crystal	method	fractional character of one magnetic ion type at the poorer band-gap edge from DMFT [%]
pyrochlore V2Y2O7	PBEsol+DMFT at 600 K	84